Computed values

Calculations on non-crystalline Ga₀.₈₃Si₀.₀₉In₀.₀₈O₁.₅₄₅ with r2SCAN with HSE06's shift (remark: a learned potential made the glass) yield an index of refraction at 633 nm of 1.860.
With r2SCAN with HSE06's shift, we obtain for non-crystalline In₀.₇₂Si₀.₁₉Zn₀.₀₉O₁.₅₅ (remark: a learned potential made the glass) an index of refraction at 633 nm of 1.958.
With r2SCAN with HSE06's shift, we obtain for amorphous SiO2–TiO2 (93 mol% SiO2, 7 mol% TiO2) (remark: a learned potential made the glass) an index of refraction at 633 nm of 1.479.
With r2SCAN with HSE06's shift, we obtain for non-crystalline In₀.₄₄Sn₀.₂₈Al₀.₂₁Ga₀.₀₇O₁.₆₄ (remark: a learned potential made the glass) an index of refraction at 633 nm of 2.011.
Calculations on non-crystalline Si–C–H (54 at.% Si, 27 at.% C and 19 at.% H, ρ = 2.405 g/cm³) with r2SCAN with HSE06's shift (remark: a learned potential made the glass; this method failed a lab check: refractive index) yield an index of refraction at 633 nm of 3.152.
Calculations on amorphous Si58H42 at 1.839 g/cm³ with r2SCAN with HSE06's shift (remark: a learned potential made the glass; this method failed a lab check: refractive index) yield an index of refraction at 633 nm of 3.043.
Calculations on non-crystalline Sn₀.₅₇Ga₀.₃₄Ge₀.₀₉O₁.₈₃ with r2SCAN with HSE06's shift (remark: a learned potential made the glass) yield an index of refraction at 633 nm of 2.016.
Calculations on non-crystalline In₀.₄₂Zn₀.₃₃Sn₀.₂₅O₁.₄₆ with r2SCAN with HSE06's shift (remark: a learned potential made the glass) yield an index of refraction at 633 nm of 2.126.